Computed values

wurtzite BeO, -2% biaxial strain in the (10-10) plane by WC => E_strain 9.277 meV per atom, average in-plane stress (σxx + σyy)/2 (tensile > 0) -10.34 GPa
4H-CSi, -3.6% biaxial strain in the (0001) plane by EDIP (force field) => E_strain 45.11 meV per atom, average in-plane stress (σxx + σyy)/2 (tensile > 0) -20.24 GPa
Ba2InO3Br in P4/nmm, -2% biaxial strain in the (001) plane by PET-OMat-S (machine-learned potential) => E_strain 6.238 meV per atom, average in-plane stress (σxx + σyy)/2 (tensile > 0) -2.572 GPa
tetragonal BaCu2P2 in P4/nmm, tetragonal, +1.5% biaxial strain in the (001) plane by DFT (r2SCAN) (remark: doubtful) => E_strain 3.478 meV per atom